Computed values

PBEsol+DMFT gives MoNZr [P4/nmm] (-0.5% strain applied along the [110] axis) a Sommerfeld coefficient of 2.988 mJ/(mol K²).
DFT (r2SCAN) predicts that Cu$_2$Hf$_3$Sc [P4mm] has an energy above the convex hull of 54 meV per atom, a cohesive energy E$_c$ of 5.26 eV/atom, a total DOS at the Fermi energy of 0.80 per eV per atom, a bare linear specific-heat coefficient γ$_b$ of 11.40 mJ/(mol K²), a ρ$_{calc}$ of 10.48 g/cm^3 and a ΔH$_f$ (incl. SOC) of -0.117 eV/atom.
PBEsol+DMFT gives MgNi$_2$P$_2$ [I4/mmm] a Sommerfeld coefficient of 5.515 mJ/(mol K²).
r2SCAN+rVV10 gives Mo$_6$SrTe$_6$ [P-6] an energy above the convex hull of 0.0 meV per atom, a cohesive energy E$_c$ of 4.61 eV/atom, a total DOS at the Fermi energy of 0.15 per eV per atom, a bare linear specific-heat coefficient γ$_b$ of 4.5 mJ/(mol K²), a ρ$_{calc}$ of 6.96 g/cm^3 and a ΔH$_f$ (incl. SOC) of -0.521 eV/atom.
PBEsol+DMFT predicts that Cu3Au-type Ir$_3$Nb (pressurized to 2 GPa) has a Sommerfeld coefficient of 3.388 mJ/(mol K²).
r2SCAN+U, harmonic gives Be$_2$CoCuO$_4$ [P-3m1] an ω$_{upper}$/ω$_{lower}$ of the lowest-lying phonon gap (r2SCAN+U, 1 if none) of 1, a phonon zero-point energy E$_{ZP}$ from r2SCAN with a Hubbard U correction of 94.8 meV per atom and a lattice vibrational entropy at 298 K from r²SCAN+U harmonic phonons of 93.6 J/(mol K).
DFT (r2SCAN) gives CoSc$_2$Zr [Pnma] an energy above the convex hull of 49 meV per atom, a cohesive energy E$_c$ of 4.74 eV/atom, a total DOS at the Fermi energy of 1.02 per eV per atom, a bare linear specific-heat coefficient γ$_b$ of 9.64 mJ/(mol K²) and a ρ$_{calc}$ of 4.94 g/cm^3.
DFT (r2SCAN) predicts that Hf$_2$ScSn [Cmcm] has an energy above the convex hull of 0.0 meV per atom, a cohesive energy E$_c$ of 5.44 eV/atom, a total DOS at the Fermi energy of 0.52 per eV per atom, a bare linear specific-heat coefficient γ$_b$ of 4.96 mJ/(mol K²), a ρ$_{calc}$ of 9.26 g/cm^3 and a ΔH$_f$ (incl. SOC) of -0.439 eV/atom.
DFT (r2SCAN) gives BaO$_6$Se$_2$Zn [P2$_1$/c] a vibrational entropy S$_{vib}$ at T = 50 K of 35 J/(mol K), a vibrational entropy S$_{vib}$ at T = 100 K of 95 J/(mol K), a vibrational entropy S$_{vib}$ at T = 200 K of 190 J/(mol K), a vibrational entropy S$_{vib}$ at T = 298 K of 262 J/(mol K), a vibrational entropy S$_{vib}$ at T = 600 K of 413 J/(mol K) and a vibrational entropy S$_{vib}$ at T = 1000 K of 534 J/(mol K).
PBEsol+DMFT predicts that Al$_4$CoCu$_3$(110) surface [P4/mmm] (slab thickness = 4.1 Å) has a Sommerfeld coefficient of 16.992 mJ/(mol K²).
DFT (r2SCAN) gives CoNi$_4$Pd$_3$ [I4/mmm] an energy above the convex hull of 52 meV per atom, a cohesive energy E$_c$ of 4.42 eV/atom, a total DOS at the Fermi energy of 1.01 per eV per atom, a bare linear specific-heat coefficient γ$_b$ of 19.04 mJ/(mol K²) and a ρ$_{calc}$ of 10.27 g/cm^3.
DFT (r2SCAN) predicts that CuHfInMg [P4mm] has an energy above the convex hull of 74 meV per atom, a cohesive energy E$_c$ of 3.74 eV/atom, a total DOS at the Fermi energy of 0.58 per eV per atom, a bare linear specific-heat coefficient γ$_b$ of 5.44 mJ/(mol K²), a ρ$_{calc}$ of 8.41 g/cm^3 and a ΔH$_f$ (incl. SOC) of -0.152 eV/atom.
DFT (r2SCAN) gives LaPd$_2$Sn$_2$ [I4/mmm] an energy above the convex hull of 38 meV per atom, a cohesive energy E$_c$ of 4.55 eV/atom, a total DOS at the Fermi energy of 0.51 per eV per atom, a bare linear specific-heat coefficient γ$_b$ of 6.00 mJ/(mol K²), a ρ$_{calc}$ of 8.46 g/cm^3 and a ΔH$_f$ (incl. SOC) of -0.820 eV/atom.
DFT (r2SCAN) gives Ti8CoPd3 [P4/mmm] an energy above the convex hull of 7 meV per atom, a cohesive energy E$_c$ of 4.94 eV/atom, a total DOS at the Fermi energy of 0.61 per eV per atom, a bare linear specific-heat coefficient γ$_b$ of 17.2 mJ/(mol K²) and a ρ$_{calc}$ of 6.77 g/cm^3.
DFT (r2SCAN) gives AlLa$_2$Si [P2$_1$/m] an energy above the convex hull of 0.0 meV per atom, a cohesive energy E$_c$ of 4.69 eV/atom, a total DOS at the Fermi energy of 0.41 per eV per atom, a bare linear specific-heat coefficient γ$_b$ of 3.92 mJ/(mol K²) and a ρ$_{calc}$ of 4.96 g/cm^3.
DFT (r2SCAN) gives Ba$_4$FO$_3$ [Pm-3m] an energy above the convex hull of 85 meV per atom, a cohesive energy E$_c$ of 4.97 eV/atom, a total DOS at the Fermi energy of 0.24 per eV per atom, a bare linear specific-heat coefficient γ$_b$ of 4.40 mJ/(mol K²) and a ρ$_{calc}$ of 6.06 g/cm^3.
DFT (r2SCAN) predicts that C$_4$Sc$_8$Zn [C2/m] has an energy above the convex hull of 72 meV per atom, a cohesive energy E$_c$ of 5.44 eV/atom, a total DOS at the Fermi energy of 0.49 per eV per atom, a bare linear specific-heat coefficient γ$_b$ of 14.9 mJ/(mol K²) and a ρ$_{calc}$ of 3.54 g/cm^3.
r2SCAN+rVV10, harmonic, at constant volume predicts that Ge$_2$Sr$_5$Te$_2$ [Cmce] has a lattice specific heat at 298 K in the harmonic approximation (r2SCAN) of 219.6 J/(mol K).
PET-OMAD-S (machine-learned potential) gives F$_3$Rh [R-3c] a direction-averaged CLTE at room temperature of 13.66 ppm/°C, a thermodynamic Grüneisen parameter γ$_{th}$ at room temperature of 0.880, a C$_P$(T = 300 K) of 80.56 J/(mol K) and a third-law entropy at 298.15 K of 82.04 J/(mol K).
PBEsol, quasi-harmonic to first order, at constant pressure, with the electrons' part, if any gives Cr$_2$NbO$_{14}$SbY$_4$ [C2] an isobaric heat capacity C$_p$ at room temperature (PBEsol) of 431 J/(mol K).
DFT (r2SCAN) predicts that co-substituted Au$_2$Pb (Zn on 6/16 Au sites, Bi on 2/8 Pb sites) (remark: it fails the test of stability) has a volume change relative to the constituent elements of -4.56 %, a formation enthalpy of -0.0723 eV/atom and a decomposition energy (compound minus competing phases) of 0.072 eV/atom.
DFT (r2SCAN) gives AgAu$_6$Sn [P-6m2] an energy above the convex hull of 31 meV per atom, a cohesive energy E$_c$ of 3.36 eV/atom, a total DOS at the Fermi energy of 0.26 per eV per atom, a bare linear specific-heat coefficient γ$_b$ of 4.88 mJ/(mol K²), a ρ$_{calc}$ of 16.12 g/cm^3 and a ΔH$_f$ (incl. SOC) of -0.027 eV/atom.
Measurements on Co2Ge (P63/mmc) find a density of 8.91 g/cm³ (hexagonal). DFT (r2SCAN) predicts that hexagonal Co$_2$Ge has an energy above the convex hull of 138 meV per atom, a cohesive energy E$_c$ of 4.38 eV/atom, a total DOS at the Fermi energy of 0.62 per eV per atom, a bare linear specific-heat coefficient γ$_b$ of 4.38 mJ/(mol K²) and a ρ$_{calc}$ of 9.16 g/cm^3.
DFT (r2SCAN) predicts that Rh$_5$RuTa$_4$ [P-1] has an energy above the convex hull of 46 meV per atom, a cohesive energy E$_c$ of 7.06 eV/atom, a total DOS at the Fermi energy of 0.72 per eV per atom, a bare linear specific-heat coefficient γ$_b$ of 17.0 mJ/(mol K²), a ρ$_{calc}$ of 14.5 g/cm^3 and a ΔH$_f$ (incl. SOC) of -0.530 eV/atom.
r2SCAN+rVV10 predicts that amorphous ZrHfSiON (19.8 at.% Zr, 11.9 at.% Hf, 5.6 at.% Si, 38.9 at.% O and 23.8 at.% N) (remark: a learned potential made the glass) has a phonon entropy S$_{ph}$ (T = 300 K) of 2.24 k_B per atom and an E$_{ZPE}$ of 73.9 meV per atom.
PET-OMat, harmonic, at constant volume, on a structure that the potential relaxed and DFT didn't gives Fe$_3$Sb$_2$ [R-3m] a harmonic vibrational heat capacity at T = 298 K using a machine-learning force field (MLFF) of 119.5 J/(mol K).
r2SCAN+DMFT at 600 K with a fixed double counting gives HfCoGe2 [Pbam] (double counting: fixed, bands: r2scan, kelvin: 600) a relative DMFT spectral weight of the magnetic ions at the poorer gap edge (taken as 0 for no gap or a gap set by a wide band) of 0.00 % and an electronic heat capacity coefficient by DMFT of 8.96 mJ/(mol K²).
DFT (r2SCAN) predicts that BaGe$_3$Pd$_2$ [Cmcm] has an energy above the convex hull of 91 meV per atom, a cohesive energy E$_c$ of 4.17 eV/atom, a total DOS at the Fermi energy of 0.55 per eV per atom, a bare linear specific-heat coefficient γ$_b$ of 7.74 mJ/(mol K²) and a ρ$_{calc}$ of 7.20 g/cm^3.
DFT (r2SCAN) predicts that CuMn$_2$Se$_4$Sr [Cmcm] has an energy above the convex hull of 82 meV per atom, a cohesive energy E$_c$ of 3.82 eV/atom, a total DOS at the Fermi energy of 0.41 per eV per atom, a bare linear specific-heat coefficient γ$_b$ of 7.76 mJ/(mol K²) and a ρ$_{calc}$ of 5.50 g/cm^3.
DFT (r2SCAN) predicts that CaCoSi$_2$ [Cmcm] has an energy above the convex hull of 28 meV per atom, a cohesive energy E$_c$ of 4.55 eV/atom, a total DOS at the Fermi energy of 0.35 per eV per atom, a bare linear specific-heat coefficient γ$_b$ of 3.28 mJ/(mol K²) and a ρ$_{calc}$ of 3.93 g/cm^3.
r2SCAN+rVV10, harmonic predicts that Ag$_2$AlInSe$_4$ [I-4] has a highest lattice vibrational frequency from the r2SCAN meta-GGA of 369 1/cm, a r²SCAN-calculated S$_{vib}$ at 298 K of 328.8 J/(mol K), a softest unstable phonon frequency calculated with the r2SCAN functional (negative, or 0 if there is none) of 0 1/cm, a square root of the one-axis MSD of silver atoms at 0 K calculated with the r²SCAN functional of 0.0574 Å, an average vibrational frequency of Ag (r2SCAN) of 73 1/cm and an average spring constant of silver atoms at the r2SCAN level with a dispersion correction of 49 N/m.
PBEsol+DMFT gives GaMn$_2$Ta [Fm-3m] a Sommerfeld coefficient of 45.00 mJ/(mol K²).